DFT results

Calculations on Au4SnGeSb2 (Imma) (Imma order with 46% unlike pairs) with HSE yield a density of states within about 0.4 eV of the Fermi energy of 0.359 states/eV per atom. With r²SCAN, we obtain for lanthanum magnesium titanate (C2/m) a formation enthalpy of -3.6 eV atom⁻¹. Calculations on Pd4Ag4Au5 (I4/m) with r²SCAN yield an optical dielectric constant (real part, 633 nm) of -9.7 and an ε″(633 nm) of 15. Calculations on Mn5Si3-type Ti5Si3(0001) covered by hexagonal WN(0001) with r2SCAN+rVV10 yield an interface separation energy of 5.98 J/m², a d_min (film–substrate) of 2.55 Å and a Φ(WN) − Φ(Ti5Si3) of 0.921 eV. With r2SCAN+rVV10, we obtain for cubic RbCl(100) covered by hexagonal BaNiO3(11-20) an interface separation energy of 0.656 J/m², a d_min (film–substrate) of 2.77 Å and an interfacial dipole shift of 0.917 eV. Calculations on C6H18N4O4 (P2_1/c) with r2SCAN+rVV10 yield a C44 of 3.7 GPa, a C55 of 7.6 GPa, a C66 of 3.7 GPa, a C15 of -5.9 GPa, a C25 of -1.3 GPa and a C35 of -2.7 GPa. With PET-MAD-S 1.6 (machine-learned potential), we obtain for Nb3Te4 (P63/m) a formation enthalpy of -0.6 eV atom⁻¹. With GGA-PBEsol, we obtain for HgVF6 (R-3) a unit-cell parameter a of 5.206 Å, a lattice parameter c of 14.46 Å, a ρ of 5.363 g/cm3 and an avg. NN distance rNN of 1.907 Å. With r²SCAN, we obtain for Ti6C3N2 (C2/m) a formation enthalpy of -1.4 eV atom⁻¹. With a fit to the RPA's screening (on r2SCAN's bands), we obtain for cinnabar-type mercury(II) selenide (P3_221) a range-separation parameter μ of 1.22 Å⁻¹. Calculations on Bi14O14(TeO3)4TeSe2 (Fmm2) with r2SCAN+rVV10 yield a total magnetic moment per atom of 0.0 Bohr magnetons per atom. With r2SCAN+rVV10, we obtain for NbMo2O8 (C2/m) an area-normalized exfoliation energy of 33.0 meV/Å² and an exfoliation energy per unit area without the van der Waals term of 17.89 meV/Å². With r²SCAN, we obtain for beta-tellurium(VI) oxide (at a temperature of 300 K) a lattice contribution to the thermal conductivity of 60 W/(m K), a phonon thermal conductivity of the isotopically pure crystal of 62 W/(m K), a lattice thermal conductivity of a polycrystal with 100 nm grains of 28 W/(m K), a thermal diffusivity due to phonons of 23 mm²/s, a CV per unit volume of 2.56 MJ/(m³ K) and an anharmonic linewidth/frequency (heat-capacity-weighted, %) of 0.66. With r2SCAN+rVV10 with HSE06 band edges, we obtain for a monoclinic NiWO4(120)/orthorhombic ZnSiN2(010) stack a barrier height for holes going from NiWO4 to ZnSiN2 of -0.68 eV and a barrier height for electrons going from ZnSiN2 to NiWO4 of -1.67 eV. With r²SCAN, we obtain for the (011) surface of ordered PbZr0.75Ti0.25O3 (P2_1) a surface energy γ of 0.9 J/m². With r2SCAN with HSE06 band edges, we obtain for substitutional ruthenium in germanium (under the most favorable growth conditions for the defect) (remark: further charges may be stable) a formation energy E_f of the defect with charge 0 for a Fermi level at the top of the valence band of 1.93 eV, a formation energy E_f of the defect with charge -1 for a Fermi level at the top of the valence band of 2.46 eV, a formation energy E_f of the defect with charge -2 for a Fermi level at the top of the valence band of 3.26 eV and a formation energy E_f of the defect with charge -3 for a Fermi level at the top of the valence band of 4.96 eV. Calculations on YMg3Ag2 (P6/mmm) with r²SCAN yield a principal component of the electric field gradient at the silver site of -2.90 ×10²¹ V/m² and an EFG asymmetry parameter η at the Ag site of 0.00. With r²SCAN, we obtain for FeCu3Al6 (P3m1) a formation enthalpy of -0.2 eV atom⁻¹. With HSE, we obtain for TlSnS3 (P-1) a calculated energy gap of 2.0 eV. With HSE, we obtain for K11In(PO4)4 (P1) a calculated minimum vertical gap between the valence and conduction bands of 5.07 eV. Calculations on antisite selenium on the germanium sublattice in ordered GeSe0.75S0.25 (P-1) (Wyck. 2i, x/a = 0.24, y/b = 0.62, z/c = 0.62) with r2SCAN+rVV10 with HSE06 band edges (remark: further charges may be stable) yield a (0/-2) thermodynamic transition level above the valence band edge of 0.63 eV and a (0/-2) thermodynamic transition level below the conduction band edge of 0.82 eV. Calculations on nitrogen on the oxygen site in orthoenstatite magnesium metasilicate (Wyckoff 8c, x = 0.17, y = 0.2, z = 0.72) with r2SCAN with HSE06 band edges (remark: further charges may be stable) yield a 0–0 transition energy for electron capture starting from charge state 0 of 3.94 eV, a dFC (electron capture, initial charge state 0) of 1.39 eV, a mean phonon energy of the q → q − 1 electron-capture transition with q = 0 of 90 meV, a lower-bound estimate of the Huang–Rhys parameter S for electron trapping in charge state 0 of 15.3, a classical ΔEb for nonradiative electron capture at charge 0 of 1.17 eV and a luminescence peak if a centre of charge 0 captures an electron radiatively of 2.55 eV. Calculations on Ca2Cr(PO4)2·2H2O (P-1) with r2SCAN+U yield a cell volume per atom of 10 A^3/atom. Calculations on MnGaGe (I4/mmm) with r²SCAN yield a R(450 nm) of 48 %, a R(550 nm) of 47 %, a R(633 nm) of 51 % and a R(650 nm) of 52 %. With r2SCAN+rVV10, we obtain for C14H10N6O4Zn (Cc) a principal component of the electric field gradient at the zinc site of 2.40 ×10²¹ V/m², an EFG asymmetry parameter η at the Zn site of 0.30, an absolute value of the nuclear quadrupole coupling constant of zinc of 7.09 MHz and a highest Zn NQR frequency of 2.09 MHz. With GFN1-xTB (tight binding), we obtain for TaSi7C8 (Cm) a density of states within about 0.4 eV of the Fermi energy of 0.179 states/eV per atom. With r²SCAN, we obtain for Sr2Ir3Ge5 (Ibam) an average volume of strontium atoms by Bader partitioning of 16.9 Å³, an average volume of iridium atoms by Bader partitioning of 23.2 Å³ and an average volume of germanium atoms by Bader partitioning of 17.3 Å³. With r2SCAN+rVV10, we obtain for Rb2MnGeS4 (I-42m) (in the Rb2MnSnS4 lattice) a largest atomic spin magnetic moment of 4.469 Bohr magnetons. Calculations on BaBeAsH (P3m1) with HSE yield a calculated energy gap of 2.1 eV. With PET-OMat-S (machine-learned potential), we obtain for Ta3Nb4Rh6 (R-3m) a cell volume per atom of 16 A^3/atom. Calculations on Al2In2BiAsSb2 (Fmm2) with HSE yield a calculated direct gap Eg,dir of 0.708 eV and a directionally averaged hole effective mass (harmonic mean) of 0.106 mₑ. With r²SCAN, we obtain for La2Pd3PtGe4 (P-4m2) a hyperbolic spectral bandwidth Δ(ħω) of 0.00 eV and a ⟨ε2^inter⟩ (800–2500 nm) of 33.